[PBEsol] PbSn3Se4 (No. 65): cell volume (16 atoms) = 429.2 Å³
[SG4] SrAgAl2Si (No. 44): cell volume = 202.0 Å³, number of atoms in the cell = 10
[r²SCAN+rVV10] Al2WN4 (No. 148): cell volume V (hexagonal axes, 126 atoms) = 1632 Å³
[PBEsol] hercynite (iron aluminate): cell volume V = 537.0 Å³, number of atoms in the cell = 56
[SCAN] α-TiAu: unit cell volume (Z = 2) = 65.99 Å³, volume per atom = 16.50 Å³
[PBEsol] MnFe2 (No. 164): cell volume V (6 atoms) = 64.15 Å³, volume per atom = 10.69 Å³
[r²SCAN] GdAu3O6 (No. 164): unit cell volume = 144.2 Å³, number of formula units Z = 1
[PBEsol] Pb3Sn2 (Cmcm): unit cell volume = 580.4 Å³, number of atoms in the cell = 20, volume per atom = 29.02 Å³
[PET-OMAD-S (machine-learned potential)] W2MoO9 (No. 65): unit cell volume = 329.6 Å³, number of atoms in the cell = 24, volume per atom = 13.73 Å³
[PBEsol] LaIr3GeSi (No. 187): unit-cell volume = 102.0 Å³, number of atoms in the cell = 6, volume per atom = 17.01 Å³
[LDA] RbIO3 (R3m): unit-cell volume (hexagonal axes, Z = 3) = 243.1 Å³
[HSE06] Ti2Mo5 (No. 139): cell volume = 216.4 Å³, number of formula units Z = 2, volume per atom = 15.45 Å³
[PBEsol] ZnCdHg2SeTe3 (Pmm2): cell volume V = 248.4 Å³, number of atoms in the cell = 8, volume per atom = 31.05 Å³
[MACE-MPA-0 (machine-learned potential)] TiCoPtAl (Pmmm): volume of the unit cell (Z = 1) = 55.40 Å³
[PBE] TiHfS4 (No. 22): unit cell volume = 534.9 Å³, number of formula units Z = 4
[PET-MAD-S 1.6 (machine-learned potential)] WSO6 (P4212): cell volume V = 216.4 Å³, number of atoms in the cell = 16
[r²SCAN+U] GeVO(PO4) (No. 2): volume of the conventional unit cell = 199.5 Å³, number of formula units Z = 2
[r²SCAN] CsCl-type LiMg: volume of the unit cell (2 atoms) = 40.28 Å³, volume per atom = 20.14 Å³
[r²SCAN] Ca2Au6In3 (No. 65): unit cell volume = 497.4 Å³, number of atoms in the cell = 22
[r²SCAN+rVV10] MoWCl6Br2 (No. 44): unit cell volume = 485.2 Å³, number of formula units Z = 2
[CHGNet 0.3.0 (machine-learned potential)] Fe7Ge4 (No. 187): unit cell volume = 142.2 Å³, number of atoms in the cell = 11
[SevenNet-l3i5 (machine-learned potential)] HfTiCSi (Pm): unit cell volume = 112.0 Å³, number of formula units Z = 2
[r²SCAN] Rb2LiScF6 (No. 225): unit cell volume = 573.6 Å³, number of formula units Z = 4, volume per atom = 14.34 Å³
[r²SCAN] NaAg3Sc4S8 (No. 160): volume of the unit cell (hexagonal axes, 48 atoms) = 993.6 Å³
[r²SCAN] Ag3SBr (Cmcm): unit cell volume (40 atoms) = 901.6 Å³
[PBEsol] Co2PtNi2 (No. 12): unit cell volume = 114.5 Å³, number of formula units Z = 2
[HSE06] CdCN2 (I-42d): volume of the unit cell (Z = 8) = 546.5 Å³, volume per atom = 17.08 Å³
[PBEsol] K2InBiBr6 (R3): unit-cell volume (hexagonal axes) = 1127 Å³, number of formula units Z = 3
[r²SCAN] SnSi (No. 194): unit cell volume = 216.7 Å³, number of formula units Z = 4
[r²SCAN] Y4Zr3O12 (No. 12): unit cell volume (38 atoms) = 508.8 Å³
[r²SCAN+rVV10] delafossite copper aluminum oxide (No. 166): unit cell volume (hexagonal axes, 12 atoms) = 117.8 Å³, volume per atom = 9.820 Å³
[PBEsol] Sc3Zr3CoIn2 (No. 189): volume of the conventional unit cell (Z = 1) = 188.5 Å³, volume per atom = 20.95 Å³